| crystal | space group | case | functional | remark | result |
|---|---|---|---|---|---|
| monoclinic O8P2TiY | C2 | - | r2SCAN+U | - | Pugh's ductility index (B/G) 1.51; longitudinal speed of sound 6.16 km/s; S-wave velocity VS 3.66 km/s; mean sound velocity vm 4.05 km/s; ΘD 526 K; minimum lattice thermal conductivity 1.4 W/(m K) |
| orthorhombic CuGe4La2Pt | Amm2 | - | r2SCAN | - | calculated E_gap with SO coupling 0.00 eV |
| GdGa2 | P6/mmm | - | r2SCAN | metallic, and in good metals electrons carry most of the heat | Pugh's ductility index (B/G) 1.27; longitudinal speed of sound 4.61 km/s; S-wave velocity VS 2.86 km/s; mean sound velocity vm 3.15 km/s; ΘD 339 K; minimum lattice thermal conductivity 0.75 W/(m K) |
| orthorhombic Au2BaSe4Sn | I222 | - | r2SCAN+rVV10 | without LO-TO splitting | top zone-centre optical mode 233 cm^-1 |
| monoclinic Ag2N4O8Pd | P21/c | - | r2SCAN | - | energy above the ground-state hull 71 meV atom⁻¹; cohesive energy 3.68 eV/atom; volumetric mass density 4.24 g/cc |
| tetragonal Ga2TiZr | P4/mmm | - | r2SCAN | - | N(EF) 0.51 per eV per atom |
| fcc Au (100)/tetragonal MnO2 (100) interface | - | - | r2SCAN+rVV10 with HSE06 band edges | this method failed a lab check: a barrier's change between two metals on one substrate | n-type Schottky barrier height 0.353 eV; p-type Schottky barrier height 1.42 eV |
| cubic CuRhRuTa | F-43m | - | OFR2 | - | electronic density of states near the Fermi level (within about 0.2 eV) 1.093 states/eV per atom; Fermi velocity averaged over the Fermi surface 2.677 10⁵ m/s |
| tetragonal Al4BaF4O16Sr11 | P422 | - | HSE06 | - | electronic part of the relative permittivity (εel) 3.12; RI 1.77; birefringence magnitude 0.009; sub-gap reflectivity R 0.077; optical polarizability 51.0 Å³ per formula unit |
| NaYRuH6 | F-43m | -0.8% biaxial strain in the (111) plane | PBEsol+DMFT | - | maximum long-time d-shell magnetic moment in the paramagnetic phase 0.000 μB; maximum instantaneous local moment of a d shell 1.278 μB |
| Mg2AgB3 | Cmcm | (010) surface | r2SCAN | - | electron work function 3.86 eV |
| cubic Bi3In4P | P-43m | - | HSE06 | doubtful: it includes the strain energy of another functional's geometry | excess enthalpy over a mechanical mixture of F-43m InP and F-43m InBi 55.86 meV atom⁻¹ |